- ordered Sb₃Te₀.₅Se₁.₅ (Pm): PET-MAD-S 1.6 (machine-learned potential) (remark: doubtful) formation energy referenced to the R3̄m phases of Sb₃Te₂ and Sb₃Se₂ 3.182 meV/atom